Calculated properties

Q: What does GGA-PBEsol give for HfV3Bi2 [Cmcm]?
A: The volume of the conventional unit cell (24 atoms) is 473.4 Å³ and the volume per atom is 19.72 Å³.

Q: What does LDA give for B2 PdIn?
A: The volume of the conventional unit cell is 33.74 Å³, the number of atoms in the cell is 2 and the volume per atom is 16.87 Å³.